Computed values

Task: estimate the r2SCAN result for the (001) surface of Sn3WO6 in P21/m.
Answer: surface energy 0.13 J/m²

Task: estimate the r2SCAN result for a (100)-oriented monoclinic FeGe surface.
Answer: surface energy 1.22 J/m²

Q: What does HSE03 give for a (100)-oriented Hg3STe2 surface in Cmc21, orthorhombic (slab thickness = 20.0 Å) (remark: doubtful: it includes the strain energy of another functional's geometry)?
A: The surface energy is 0.08 J/m².

Q: What does r2SCAN give for a (331)-oriented TiFeSb surface in F-43m, cubic?
A: The surface energy is 1.61 J/m².

Q: What does r²SCAN+D4 give for a (110)-oriented Sr2Ca surface in I4/mmm, tetragonal (slab thickness = 8.7 Å)?
A: The surface energy is 0.41 J/m².

Q: What does r2SCAN give for a (103)-oriented Zr3Re3OsBe2 surface in P4322, tetragonal?
A: The surface energy is 2.72 J/m².

Q: What does r2SCAN give for a (010)-oriented Li2Cu2HgZnSnSiS8 surface in P2, monoclinic (remark: may be polar)?
A: The surface energy is 0.84 J/m².

Task: estimate the r2SCAN result for a (001)-oriented Hf2Zr2CuAu surface in P4/mmm, tetragonal.
Answer: surface energy 1.45 J/m²

Task: estimate the r²SCAN+rVV10 result for the (001) surface of stannite Cu2HgSiTe4 in I-42m (remark: may be polar).
Answer: surface energy 0.92 J/m²

Q: What does r2SCAN give for a (100)-oriented TlAgZn14S16 surface in Cm, monoclinic (remark: may be polar)?
A: The surface energy is 0.54 J/m².

Q: What does r2SCAN give for a (011)-oriented SrPdPt surface in Imma, orthorhombic (terminated by a half layer of Pd, with Sr beneath)?
A: The surface energy is 1.06 J/m².

Task: estimate the r2SCAN result for a (101)-oriented CePd2As2 surface in I4/mmm, tetragonal (As-terminated, with Pd beneath).
Answer: surface energy 1.03 J/m²

Task: estimate the r2SCAN result for a (10-17)-oriented BaB2O4 surface in R-3, rhombohedral.
Answer: surface energy 0.48 J/m²

Task: estimate the r2SCAN result for a (110)-oriented BaGe2F6 surface in C2/c, monoclinic (terminated by a half layer of F, with GeF beneath).
Answer: surface energy 0.25 J/m²

Q: What does r2SCAN give for a (010)-oriented TaNi3 surface in Pmmn, orthorhombic (terminated by a half layer of Ni, with TaNi beneath)?
A: The surface energy is 2.88 J/m².

Task: estimate the PBEsol result for the (110) surface of Ta3W2 in I4/mmm.
Answer: surface energy 3.00 J/m²